{"compound": "trigonal SnS", "space_group": "P3m1", "method": "r²SCAN+rVV10", "effective mass of electrons [m0]": 0.39, "experiment": "SnS (Pnma): electron mass = 0.45 m_e (density-of-states, approximate)"}
{"compound": "Cs3Ag2NpBr9", "space_group": "P-3m1", "method": "r²SCAN+rVV10", "effective mass of electrons [m0]": 7.00}